crystal; functional; remark; εs
amorphous Hf30.9Y8.2O34.1N26.8; DFT-r2SCAN; a learned potential made the glass; 23.494
amorphous Sn18.7Zn12.6W4.7O64; DFT-r2SCAN; a learned potential made the glass; 15.813
amorphous In37Zn37Mg26 oxide; DFT-r2SCAN; a learned potential made the glass; 12.861
amorphous Al29.1B9.3Ca2O59.6; DFT-r2SCAN; a learned potential made the glass; 7.598